Computed values

We ran DFT-r2SCAN on GaPt2Sr2 (C2/c, monoclinic) and found that its magnitude of the Ga quadrupole coupling constant is 17.0 MHz and its maximum gallium nuclear quadrupole resonance (NQR) frequency is 8.58 MHz.